Y4ScMg in P4/mmm, #123 by r2SCAN → magnetic moment per formula unit 0.35 μB
NaAg2MoF6 in Fm-3m, #225 by r2SCAN+U (remark: the magnetic order is undecided) → magnetic moment per formula unit 3.0 μB
Na2Mo2O7 in Cmce, #64 by r2SCAN+rVV10 → magnetic moment per formula unit 0.00 μB
Li2Mn3TaO8 in C2/m, #12 by PBE+U (remark: another spin order may be lower) → magnetic moment per formula unit 4.00 μB
BaEr2NiO5 in Immm, #71 by PBEsol (remark: other calculations of this phase find no net moment) → magnetic moment per formula unit 7.11 μB
FePtGe2 in P2_1, #4 by PBE → magnetic moment per formula unit 0.00 μB
alpha-LiGaO2 in R-3m, #166 by HSE06 → magnetic moment per formula unit 0.00 μB
Cs2Rb(CO3)2 in C2/m, #12 by r2SCAN → magnetic moment per formula unit 1.00 μB
SnSb2Se3S in P2_1/m, #11 by r2SCAN+rVV10 → magnetic moment per formula unit 0.00 μB
Ga24ZrGe5O48 in P2/m, #10 by r2SCANh → magnetic moment per formula unit 0.00 μB
TlTaS2 in P63/mmc by PBEsol → magnetic moment per formula unit 0.00 μB
TaNi7 in I4/mmm, #139 by r2SCAN (remark: the magnetic order is undecided) → magnetic moment per formula unit 2.22 μB
Li17N6H in P31m, #157 by HSE06 → magnetic moment per formula unit 0.00 μB
Ga3P4 in Cmc2_1, #36 by r2SCAN+rVV10 → magnetic moment per formula unit 0.00 μB
BaYAgS3 in C2/m, #12 by r2SCAN → magnetic moment per formula unit 0.00 μB
Mo4Cr3WMn4Al4 in P-43m by AM05 (remark: another spin order may be lower) → magnetic moment per formula unit 7.77 μB